DFT results

Crystal  Symmetry  Functional  Remark  Net magnetic moment [μB/formula unit]
BeZnSi2As4  I-4  HSE  -  0.00
Y4CuV3O16  C222  r2SCAN+U  the magnetic order is undecided  4.00
Li2SrRuSi  Cmcm  r²SCAN  -  0.00
D022 TaGa3  -  GGA-PBEsol  -  0.00
Cs6Ni5O9(O2)  P-1  r2SCAN+U  the magnetic order is undecided  4.00
PbCaVO4  I4mm  GGA-PBE  another spin order may be lower  0.84
CsIrP  P4/nmm  r²SCAN  -  0.00
AgGaGeS4  I-4  r2SCAN+rVV10  -  0.00
Fe3N2  I4/mmm  SCAN  not the ground state  0.00
LiYZn2Si2  P-3m1  r²SCAN  -  0.00
SeO4  C2/c  B3LYP  not the ground state  2.0
rock-salt manganese(II) oxide  -  LDA  not the ground state  4.60